With r2SCAN meta-GGA, we obtain for Ag5KF6 (C2/m, #12) an electric field gradient Vzz at K of 0.80 ×10²¹ V/m², a K-site field-gradient asymmetry parameter of 0.91, a magnitude of the K quadrupole coupling constant of 1.17 MHz and a highest nuclear quadrupole resonance frequency of potassium of 0.661 MHz. Calculations on AgBrCl (Cm, #8) with r²SCAN+rVV10 yield an electric field gradient Vzz at Ag of -3.92 ×10²¹ V/m², an Ag-site field-gradient asymmetry parameter of 0.30, an electric field gradient Vzz at Br of -31.7 ×10²¹ V/m², a Br-site field-gradient asymmetry parameter of 0.15, a magnitude of the Br quadrupole coupling constant of 236 MHz and a highest nuclear quadrupole resonance frequency of bromine of 119 MHz. Calculations on Ni4MnNb (C2/m, #12) with r2SCAN meta-GGA yield an electric field gradient Vzz at Nb of 4.21 ×10²¹ V/m², a Nb-site field-gradient asymmetry parameter of 0.84, a magnitude of the Nb quadrupole coupling constant of 32.6 MHz, a highest nuclear quadrupole resonance frequency of niobium of 5.10 MHz, an electric field gradient Vzz at Mn of 0.85 ×10²¹ V/m² and a Mn-site field-gradient asymmetry parameter of 0.19. Calculations on TlGaCl5 (P-1) with r²SCAN+rVV10 yield an electric field gradient Vzz at Ga of -3.71 ×10²¹ V/m², a Ga-site field-gradient asymmetry parameter of 0.84, a magnitude of the Ga quadrupole coupling constant of 15.3 MHz and a highest nuclear quadrupole resonance frequency of gallium of 8.51 MHz.